With DFT (r2SCAN), we obtain for Hf4C3 [No. 166] an elongation of the equilibrium shape of 1, a flatness of the equilibrium shape of 1.237, a share of the equilibrium shape on its main form of face of 46 %, a mean surface energy of the equilibrium shape of 1.98 J/m² and a formation energy of a 5 nm particle of -0.705 eV per atom.